Calculated properties

| compound | symmetry | method | remark | net magnetic moment [μB/formula unit] |
|---|---|---|---|---|
| CdNi2O4 | Fd-3m | LDA | another spin order may be lower | 1.73 |